Simulation summary

Task: estimate the DFT-HSE06 result for Heusler AlCo$_{2}$Ta (uniaxial strain ∥ [110]: -2.25%, transverse dimensions constant).
Answer: total magnetic moment per atom 0.50 μB/atom
When unstrained AlCo2Ta (L2_1, Fm-3m) is measured, the saturation moment per atom is 0.375 μB.

Q: What does r2SCAN+U give for CoO$_{8}$SnTa$_{2}$ (Cmmm, No. 65)?
A: The total magnetic moment per atom is 0.00 μB/atom.

Task: estimate the DFT (LDA) result for MnMoTi (Imma, No. 74).
Answer: total magnetic moment per atom 0.21 μB/atom

Task: estimate the DFT-r2SCAN result for B$_{2}$HfO$_{6}$Sn (P-1, No. 2).
Answer: total magnetic moment per atom 0.00 μB/atom

Q: What does DFT (LDA) give for H$_{6}$KMnNa (P4/nmm, No. 129)?
A: The total magnetic moment per atom is 0.33 μB/atom.

Q: What does r2SCAN+U give for CuHgO$_{2}$ (I4$_{1}$/a, No. 88)?
A: The total magnetic moment per atom is 0.00 μB/atom.

Task: estimate the r2SCANh result for Ge$_{16}$O$_{48}$PdSr$_{15}$ (Imm2, No. 44) (remark: the magnetic order is undecided).
Answer: total magnetic moment per atom 0.03 μB/atom

Q: What does vdW-DF-C09 give for Fe$_{3}$IrN (Pm-3m, No. 221)?
A: The total magnetic moment per atom is 1.41 μB/atom.

Task: estimate the r2SCAN+rVV10 result for Cl$_{2}$CuI$_{2}$Tl$_{2}$ (I4/mmm, No. 139).
Answer: total magnetic moment per atom 0.14 μB/atom

Q: What does DFT-r2SCAN give for CoKMoS$_{3}$ (P2$_{1}$/m, No. 11)?
A: The total magnetic moment per atom is 0.00 μB/atom.

Q: What does DFT-PBE give for thortveitite-type Mn$_{2}$O$_{7}$P$_{2}$ (remark: in its own antiferromagnetic order)?
A: The total magnetic moment per atom is 0.00 μB/atom.

Q: What does DFT-r2SCAN give for Ba$_{2}$CoNiSb$_{2}$ (P-6m2, No. 187)?
A: The total magnetic moment per atom is 0.38 μB/atom.

Task: estimate the DFT-r2SCAN result for CoNNi$_{2}$Zn (P4/mmm, No. 123).
Answer: total magnetic moment per atom 0.35 μB/atom

Q: What does DFT-r2SCAN give for Cl$_{6}$FeIn$_{2}$Pb (R-3, No. 148) (uniaxially strained by -2.4% along [11-20])?
A: The total magnetic moment per atom is 0.40 μB/atom.

Q: What does DFT-r2SCAN give for CoMnRu$_{2}$ (I4/mmm, No. 139) (remark: not the ground state)?
A: The total magnetic moment per atom is 0.73 μB/atom.

Task: estimate the DFT-r2SCAN result for HfLa$_{2}$O$_{4}$ (R3m, No. 160) (remark: the magnetic order is undecided).
Answer: total magnetic moment per atom 0.10 μB/atom

Task: estimate the DFT-r2SCAN result for Cr$_{14}$FeV (Cmmm, No. 65).
Answer: total magnetic moment per atom 0.07 μB/atom

Q: What does r2SCAN+rVV10 give for Ni2CrTe3 (P21/m)?
A: The total magnetic moment per atom is 0.00 μB/atom.

Task: estimate the r2SCAN+rVV10 result for In5SbAs2P2 (C2).
Answer: total magnetic moment per atom 0.00 μB/atom

Task: estimate the DFT (LDA) result for F$_{6}$NO$_{2}$Pt (Cmmm, No. 65) (at a pressure of 2 GPa).
Answer: total magnetic moment per atom 0.00 μB/atom

Task: estimate the HSE06+D3 result for InSiTe$_{3}$ (P-31m, No. 162).
Answer: total magnetic moment per atom 0.00 μB/atom

Task: estimate the r2SCAN+rVV10 result for GaInTe (Cmcm, No. 63).
Answer: total magnetic moment per atom 0.00 μB/atom

Task: estimate the r2SCAN+rVV10 result for AsBa$_{2}$ (Cmc2$_{1}$, No. 36).
Answer: total magnetic moment per atom 0.00 μB/atom

Q: What does AM05 give for Mn4HgO5 (I4/m) (spins ferromagnetic)?
A: The total magnetic moment per atom is 1.92 μB/atom.

Task: estimate the DFT-PBEsol result for AlCo$_{8}$Nb$_{2}$Ta (R3m, No. 160) (spins antiparallel between neighbouring (11-20) planes) (remark: doubtful).
Answer: total magnetic moment per atom 0.01 μB/atom

Q: What does DFT-r2SCAN give for PrMgGe (I4/mmm) (remark: 4f moments left out)?
A: The total magnetic moment per atom is 0.00 μB/atom.

Task: estimate the DFT-r2SCAN result for SrPbGeO5 (C2/c).
Answer: total magnetic moment per atom 0.00 μB/atom

Task: estimate the DFT-r2SCAN result for Fe$_{2}$Mn$_{3}$ (P4$_{1}$32, No. 213) (remark: the magnetic order is undecided).
Answer: total magnetic moment per atom 1.51 μB/atom